tetragonal MnPt$_{5}$Ge [No. 123] by r2SCAN (remark: metallic, and in good metals electrons carry most of the heat) -> B/G 2.69, v$_{l}$ 4.35 km s⁻¹, shear sound velocity 2.17 km s⁻¹, Debye velocity 2.43 km s⁻¹, Debye temperature θ$_{D}$ 289 K, κ$_{ph}$,min 0.77 W/m-K
monoclinic Tl$_{2}$PbCeS$_{4}$ [No. 10] by r2SCAN+rVV10 -> mean atoms-in-molecules (AIM) charge on Tl 0.61 e, mean atoms-in-molecules (AIM) charge on Pb 1.06 e, mean atoms-in-molecules (AIM) charge on Ce 1.94 e, mean atoms-in-molecules (AIM) charge on S -1.05 e